Calculated properties

PBE run on CeZr3(110) slab (space group Pm-3m, No. 221) finished: surface energy = 1.49 J/m2
r2SCAN run on TiNb (space group Pm-3m), (111) surface finished: surface energy = 2.19 J/m2
r2SCAN+rVV10 run on LuSeCl(001) slab (space group Pmmn, No. 59) finished: surface energy = 0.12 J/m2
SCAN run on ordered Cd0.5Zn0.5O(11-20) slab (space group R3m, No. 160), 6.9 Å slab (remark: doubtful: it includes the strain energy of another functional's geometry) finished: surface energy = 0.85 J/m2
r2SCAN+rVV10 run on Fe2TiSi(110) slab (space group Fm-3m, No. 225), ISPIN = 1 finished: surface energy = 3.34 J/m2
PET-OMat-S (machine-learned potential) run on Nb5CN4(001) slab (space group I4/m, No. 87), 8.8 Å slab finished: surface energy = 1.03 J/m2
PET-OMat-S (machine-learned potential) run on Ge2BiSbTe5(010) slab (space group Cm, No. 8), 12.1 Å slab finished: surface energy = 0.06 J/m2
optB88-vdW run on NbNiSi(110) slab (space group F-43m, No. 216), 9.9 Å slab (remark: doubtful: it includes the strain energy of another functional's geometry) finished: surface energy = 1.93 J/m2